DFT results

Ac2ZnCoO6 (Fm-3m) was studied in r²SCAN+U, where its energy above the hull (EAH) equals 0.0 meV per atom, its ρ_calc equals 9.28 g/cc and its DFT+SOC formation energy equals -2.592 eV/atom.
Within DFT (r2SCAN), FrBa2Zn2F9 (R3m) is found to have an energy above the hull (EAH) of 30 meV per atom, a ρ_calc of 6.14 g/cc and a DFT+SOC formation energy of -3.312 eV/atom.